Calculated properties

r2SCAN meta-GGA gives MgPd4Zn2Ga (space group P4/mmm, #123) a formation energy of -0.64 eV per atom. HSE06 hybrid DFT predicts that In3AlN2SbP (space group Cm) has a formation energy of 0.00 eV per atom. RPA@r2SCAN gives Mo2IrCo (space group I4/mmm, #139) a formation energy of -0.10 eV per atom. SOGGA predicts that ScCr2Ga4 (space group I4/mmm, #139) (remark: doubtful: it includes the strain energy of another functional's geometry) has a formation energy of -0.32 eV per atom. r2SCAN meta-GGA predicts that Sc6CrO12 (space group R-3, #148) has a formation energy of -3.33 eV per atom. r2SCAN+rVV10 gives C12H16N6O10 (space group P-1, #2) a formation energy of -0.51 eV per atom. r2SCAN+rVV10 predicts that PF3 (space group Cm) has a formation energy of -2.52 eV per atom. r2SCAN meta-GGA predicts that LaIrGe3 (space group I4mm, #107) has a formation energy of -0.77 eV per atom. r2SCAN meta-GGA gives Co4B3 (space group C2/c) a formation energy of -0.17 eV per atom. r2SCAN+rVV10 predicts that (H3O)3(N2O5)(NO3)3 (space group P1, #1) has a formation energy of -0.61 eV per atom. DFT (PBEsol) gives InGaCrAlO6 (space group R3) a formation energy of -2.15 eV per atom. TPSS gives YScGe2 (space group Amm2, #38) a formation energy of -0.92 eV per atom.